First-principles data

Within GGA-PBEsol, the cadmium mercury sulfide Cd₃HgS₄ (P4̄3m, cubic) is found to have a unit cell volume of 199.9 Å³ and a number of formula units Z of 1.
Within GGA-PBEsol, TaVPt₄Ni₂ intermetallic (C222, orthorhombic) is found to have a unit cell volume of 221.4 Å³ and a number of formula units Z of 2.
Within GGA-PBEsol, ScInO (R-3m) is found to have a unit cell volume (hexagonal axes) of 310.8 Å³ and a number of formula units Z of 6.
Within GGA-PBEsol, FeB-type YPt (Pnma) is found to have a unit cell volume of 171.0 Å³, a number of formula units Z of 4 and a volume per atom of 21.37 Å³.
Within PET-OMat-S (machine-learned potential), InGa2Al3P6 (Pm) is found to have a unit cell volume (Z = 1) of 260.3 Å³.
Pb5(PO4)3Cl (P63/m) was studied in r2SCAN+D4, where its unit cell volume (42 atoms) equals 636.7 Å³.
the barium yttrium copper selenide BaYCuSe₃ (Cmcm, orthorhombic) was studied in r2SCAN meta-GGA, where its unit cell volume equals 622.8 Å³, its number of formula units Z equals 4 and its volume per atom equals 25.95 Å³.
Within HSE06 hybrid DFT, Ba2PbTeO6 (C2/m) is found to have a unit cell volume (20 atoms) of 323.8 Å³.
Within HSEsol, germanium monoselenide (P6₃mc, hexagonal) is found to have a unit cell volume (Z = 2) of 127.3 Å³.
the magnesium niobium oxide MgNb₂O₅ (Cmcm, orthorhombic) was studied in HSE06 hybrid DFT, where its unit cell volume (32 atoms) equals 449.6 Å³.
Within r2SCAN+rVV10, CsCuP₂S₆ (C2, monoclinic) is found to have a unit cell volume (Z = 2) of 482.2 Å³.
Zr₂BS (P6₃/mmc, hexagonal) was studied in DFT-LDA, where its unit cell volume equals 125.9 Å³ and its number of formula units Z equals 2.
the magnesium zinc oxide MgZnO₂ (I4̄2d, tetragonal) was studied in PET-OMat-S (machine-learned potential), where its unit cell volume (16 atoms) equals 197.0 Å³ and its volume per atom equals 12.31 Å³.
Within optB88-vdW, orthorhombic germanium(II) sulfide is found to have a unit cell volume of 177.0 Å³ and a number of atoms in the cell of 8.
Within DFT-LDA, the sodium vanadium chloride NaVCl₆ (R3̄, rhombohedral) (remark: doubtful: it relaxed to a cell whose proportions differ from the given one's by over 8%) is found to have a unit cell volume (hexagonal axes) of 519.4 Å³, a number of formula units Z of 3 and a volume per atom of 21.64 Å³.
Within GGA-PBEsol, BiSb₃Te₆ (C2/c, monoclinic) is found to have a unit cell volume (40 atoms) of 1244 Å³.
Mg₂SnGeP₄ (I4̄, tetragonal) was studied in HSE06 hybrid DFT, where its unit cell volume (16 atoms) equals 375.4 Å³.
Nb₄CN₃ (Cmmm, orthorhombic) was studied in SevenNet-0 (machine-learned potential), where its unit cell volume (16 atoms) equals 178.9 Å³.
Sc2Ir5Ge (Pbam) was studied in r2SCAN meta-GGA, where its unit cell volume equals 240.6 Å³ and its number of formula units Z equals 2.
Within PET-MAD-S 1.6+D3(BJ) (machine-learned potential), indium(II) selenide (R3m, rhombohedral) is found to have a unit cell volume (hexagonal axes, 12 atoms) of 350.7 Å³.
the magnesium selenide MgSe₂ (Pnnm, orthorhombic) was studied in r2SCAN meta-GGA, where its unit cell volume equals 138.8 Å³ and its number of formula units Z equals 2.
BiGaTeO6 (P312) was studied in PET-OMat-S (machine-learned potential), where its unit cell volume equals 119.7 Å³ and its number of atoms in the cell equals 9.
Within MACE-MPA-0 (machine-learned potential), the cesium lithium antimonide Cs₂LiSb (F4̄3m, cubic) is found to have a unit cell volume (Z = 4) of 630.1 Å³.
Ti₂RuCu₂ intermetallic (I4/mmm, tetragonal) was studied in DFT-LDA, where its unit cell volume (Z = 2) equals 129.8 Å³.